First-principles data

We ran DFT-r2SCAN on AgZnPO4 [P21/c] and found that its vib. entropy (50 K) is 22.4 J/(mol K), its vib. entropy (100 K) is 58.1 J/(mol K), its vib. entropy (200 K) is 116.2 J/(mol K), its vib. entropy (298 K) is 161.0 J/(mol K), its vib. entropy (600 K) is 259.7 J/(mol K) and its vib. entropy (1000 K) is 342.3 J/(mol K). When non-crystalline Al2O3–P2O5 (62.5 mol% Al2O3, 37.5 mol% P2O5) is calculated with r2SCAN+rVV10 (remark: a learned potential made the glass), the S_vib(300 K) is 1.68 k_B per atom and the zero-point vibrational energy (ZPVE) is 100 meV atom⁻¹. When Nb2MoCo [P4/mmm] (+1.2% uniaxial deformation along [001]) is calculated with PBEsol+DMFT, the Sommerfeld coefficient γ is 14.936 mJ/(mol K²). When Mg2TaN3 [C2/c] is calculated with DFT-r2SCAN, the vib. entropy (50 K) is 4.2 J/(mol K), the vib. entropy (100 K) is 18.6 J/(mol K), the vib. entropy (200 K) is 57.0 J/(mol K), the vib. entropy (298 K) is 94.8 J/(mol K), the vib. entropy (600 K) is 181.8 J/(mol K) and the vib. entropy (1000 K) is 253.8 J/(mol K). When Y5MgZn6 [Immm] is calculated with DFT-r2SCAN, the energy above the convex hull is 33 meV atom⁻¹, the E_coh per atom is 2.95 eV atom⁻¹, the DOS(EF) is 0.58 per eV per atom, the bare linear specific-heat coefficient γb is 16.3 mJ/(mol K²) and the density is 5.47 g/cm³. When Co3Ag2Cu2 [R3m] is calculated with PBEsol+DMFT, the Sommerfeld coefficient γ is 101.43 mJ/(mol K²). We ran DFT-r2SCAN on Sc3Pd2Pt [P4/mmm] and found that its energy above the convex hull is 14 meV atom⁻¹, its E_coh per atom is 5.37 eV atom⁻¹, its DOS(EF) is 0.57 per eV per atom, its bare linear specific-heat coefficient γb is 8.10 mJ/(mol K²), its density is 8.43 g/cm³ and its ΔEf with SOC is -1.036 eV atom⁻¹. When the (0001) MgNi3 surface [P63/mmc] (8.2 Å thick layer) is calculated with PBEsol+DMFT, the Sommerfeld coefficient γ is 54.24 mJ/(mol K²). We ran r2SCAN+rVV10 on NiMn2Se3 [P21/m] and found that its energy above the convex hull is 104 meV atom⁻¹, its E_coh per atom is 3.96 eV atom⁻¹, its DOS(EF) is 0.37 per eV per atom, its bare linear specific-heat coefficient γb is 5.16 mJ/(mol K²) and its density is 5.81 g/cm³. When CaAu2Ge [Cmcm] is calculated with DFT-r2SCAN, the energy above the convex hull is 47 meV atom⁻¹, the E_coh per atom is 3.78 eV atom⁻¹, the DOS(EF) is 0.33 per eV per atom, the bare linear specific-heat coefficient γb is 3.08 mJ/(mol K²), the density is 10.43 g/cm³ and the ΔEf with SOC is -0.585 eV atom⁻¹. We ran DFT-r2SCAN on La3Ga3Al2 [Cmcm] and found that its energy above the convex hull is 46 meV atom⁻¹, its E_coh per atom is 4.08 eV atom⁻¹, its DOS(EF) is 0.59 per eV per atom, its bare linear specific-heat coefficient γb is 11.04 mJ/(mol K²) and its density is 5.51 g/cm³. When Ba3Nb2SnO9 [P-3m1] (-1% biaxial strain in the (10-10) plane) is calculated with PBEsol+DMFT, the Sommerfeld coefficient γ is 22.70 mJ/(mol K²). We ran DFT-r2SCAN on ordered Mg0.25Cd0.75O [Pmmm] and found that its constant-volume heat capacity at 50 K is 9.2 J/(mol K), its constant-volume heat capacity at 100 K is 22.2 J/(mol K), its constant-volume heat capacity at 200 K is 37.2 J/(mol K), its constant-volume heat capacity at 298 K is 43.2 J/(mol K), its constant-volume heat capacity at 600 K is 48.0 J/(mol K) and its constant-volume heat capacity at 1000 K is 49.2 J/(mol K). When TaNbVN3 [P3m1] is calculated with PBEsol+DMFT, the Sommerfeld coefficient γ is 0.966 mJ/(mol K²). When Y3RhO [Cmcm] is calculated with DFT-r2SCAN, the energy above the convex hull is 82 meV atom⁻¹, the E_coh per atom is 5.75 eV atom⁻¹, the DOS(EF) is 0.64 per eV per atom, the bare linear specific-heat coefficient γb is 7.55 mJ/(mol K²) and the density is 6.30 g/cm³. We ran r2SCAN+rVV10 on non-crystalline Sb0.19S0.81 (remark: a learned potential made the glass) and found that its S_vib(300 K) is 4.17 k_B per atom and its zero-point vibrational energy (ZPVE) is 38.0 meV atom⁻¹.